With r²SCAN, we obtain for the (101) surface plane of Hf1 V2 [#98] (terminated by 3 V, with Hf beneath) a work function Φ of 4.29 eV. With r²SCAN, we obtain for Cr4RhPd [F-43m] (remark: With all its spins parallel, the crystal lies 30 meV per spin above this order in r2SCAN, which is far less than in the model. So its spins don't follow the model, and none of these values can be relied on) a Weiss constant θ of -3700 K. With r2SCAN+D4, we obtain for I1 K1 O6 Sr2 [#148] a static k value of 9.9. With r²SCAN, we obtain for S4 Sr1 Y2 [#122] a splitting of the top two valence bands of 0.00 eV. With rev-vdW-DF2, we obtain for a 2D sheet of At2 Pb1 (two layers, parallel, At over a deeper At) a VBM depth below vacuum of 5.95 eV. With r²SCAN, we obtain for MgWPt6 [P4/mmm] a second-order elastic constant C11 of 344 GPa, a second-order elastic constant C12 of 188 GPa, a second-order elastic constant C13 of 194 GPa, a second-order elastic constant C33 of 335 GPa, a second-order elastic constant C44 of 129 GPa and a second-order elastic constant C66 of 136 GPa. Calculations on Ag1 Cu3 La4 [#25] with r²SCAN yield a Cu–Cu nearest-neighbor distance of 2.69 Å, a Cu–Ag nearest-neighbor distance of 2.77 Å and a La–Cu nearest-neighbor distance of 2.94 Å. With PBEsol, we obtain for the (100) surface of LuFe2Si2 [I4/mmm] (7.7 Å film) a net spin moment of 0.39 Bohr magnetons per atom. With r2SCAN+rVV10, we obtain for the (0001) surface plane of tellurobismuthite (Bi₂Te₃) a surface formation energy of 0.15 J m⁻². Calculations on RaSrCo2O6 [Amm2] with r2SCAN+U shifted to the HSE06 gap yield a refractive index along the a axis at 589 nm of 2.75, a refractive index along the b axis at 589 nm of 2.36 and a refractive index for 589 nm light polarised parallel to the c-axis of 2.38. With r2SCAN+rVV10, we obtain for Cs1 K1 O3 Sn2 [#166] an energy above the hull (EAH) of 21 meV per atom, a cohesive energy per atom of 4.07 eV atom⁻¹, a mass density of 4.60 g/cm^3 and a ΔEf with SOC of -1.607 eV atom⁻¹. Calculations on Al1 Ga2 In1 Sb4 [#82] with HSE06 yield an E_f of -0.25 eV atom⁻¹. Calculations on Ca on In's site in amorphous In2O3 (mean over sites) with HSE06 (remark: this method failed its lab check; a learned potential made the glass) yield a (0/-1) acceptor level above the valence band of 0.92 eV and a (0/-1) acceptor level below the conduction band of 1.20 eV. Calculations on Ga2 Li1 Sc2 [#127] with PBEsol yield a lowest optical-branch frequency at the BZ center (negative for an imaginary mode) of 87.59 cm^-1. Calculations on a selenium antisite on the cadmium site in Cd2 S1 Se1 [#115] with DD-RSH-CAM (remark: further charges may be stable) yield a (+2/+1) double donor level above the valence band of 0.48 eV, a (+2/+1) double donor level below the conduction band of 1.78 eV, a (+1/0) donor level above the valence band of 0.79 eV and a (+1/0) donor level below the conduction band of 1.47 eV. Calculations on In1 Ni1 Pd1 Sb1 [#99] with SevenNet-0 (machine-learned potential) yield a lowest optical-branch frequency at the BZ center (negative for an imaginary mode) of 23.59 cm^-1.